First-principles data

crystal	symmetry	system	theory	result
grattarolaite (Fe3O3(PO4))	-	-	spin-polarised G0W0@HSE06 (with r2SCAN+U's spin-orbit coupling added)	conduction band edge spin splitting (HSE06+G0W0 with SOC) 0.00 eV; fundamental gap from one-shot GW on top of HSE06 including spin–orbit effects 4.91 eV; separation between the CBM and the lowest empty d state in spin-orbit-corrected one-shot GW starting from HSE06 0.00 eV
Fe3O4	Imma	start: HSE06	spin-polarised G0W0@HSE06 (with PBEsol+U's spin-orbit coupling added)	conduction band edge spin splitting (HSE06+G0W0 with SOC) 0.96 eV; separation between the CBM and the lowest empty d state in spin-orbit-corrected one-shot GW starting from HSE06 0.00 eV